Simulation summary

the learned potential PET-MAD, at its own relaxed structure and not DFT's predicts that AuC$_{3}$N$_{3}$Ru (space group C2/m) has a MLIP-relaxed volume of 15.24 Å³/atom, a MLIP formation energy (MLIP-relaxed structures) of 0.472 eV per atom and a MLIP energy above competing phases (MLIP-relaxed structures) of 478 meV per atom.

the learned potential PET-OMATPES, at its own relaxed structure and not DFT's gives CrH$_{8}$Th (space group Amm2) a MLIP-relaxed volume of 7.47 Å³/atom, a MLIP formation energy (MLIP-relaxed structures) of -0.253 eV per atom and a MLIP energy above competing phases (MLIP-relaxed structures) of 47 meV per atom.

the learned potential PET-MAD, at its own relaxed structure and not DFT's gives AgSi$_{3}$Th$_{2}$ (space group P-6m2) a MLIP-relaxed volume of 21.24 Å³/atom, a MLIP formation energy (MLIP-relaxed structures) of -0.616 eV per atom and a MLIP energy above competing phases (MLIP-relaxed structures) of -5 meV per atom.

the learned potential PET-OMATPES, at its own relaxed structure and not DFT's gives Cs$_{2}$IrNiO$_{4}$ (space group Amm2) a MLIP-relaxed volume of 23.87 Å³/atom, a MLIP formation energy (MLIP-relaxed structures) of -1.181 eV per atom and a MLIP energy above competing phases (MLIP-relaxed structures) of 44 meV per atom.